[PBE+D3(BJ)] ordered AlSe0.5S0.5 (P63mc, hexagonal): unit cell volume = 183.6 Å³, number of atoms in the cell = 8
[DFT-PBE] BeHgZn2S4 (P3m1, trigonal): cell volume (8 atoms) = 161.7 Å³
[DFT-HSE06] Cs2KLaF6 (Fm-3m, cubic): volume of the conventional unit cell = 937.5 Å³, number of atoms in the cell = 40, volume per atom = 23.44 Å³
[MACE-MPA-0 (machine-learned potential)] CoNiCu2 (P-6m2, hexagonal): unit cell volume (Z = 1) = 45.55 Å³, volume per atom = 11.39 Å³
[r²SCAN+rVV10] ThMnCN (Pnma, orthorhombic): cell volume = 211.5 Å³, number of atoms in the cell = 16
[DFT-r2SCAN] zinc zirconate (R3c, rhombohedral): unit cell volume (hexagonal axes) = 351.5 Å³, number of formula units Z = 6
[DFT-r2SCAN] SrMgSi2O6 (C2/c, monoclinic): unit cell volume = 540.4 Å³, number of formula units Z = 4
[rev-vdW-DF2] HgPSe2S (P-1, triclinic): unit-cell volume (10 atoms) = 247.4 Å³
[r²SCAN+rVV10] AgW19Te6Se32 (R3): cell volume V (hexagonal axes) = 3917 Å³, number of formula units Z = 3
[DFT-r2SCAN] Ba2Mn2O5 (P1, triclinic): unit-cell volume = 397.2 Å³, number of formula units Z = 3, volume per atom = 14.71 Å³
[DFT-PBEsol] CaCuAl (P-62m, hexagonal): unit cell volume (9 atoms) = 173.4 Å³, volume per atom = 19.27 Å³
[DFT-PBE] hcp Hf (P63/mmc): cell volume V = 45.21 Å³, number of atoms in the cell = 2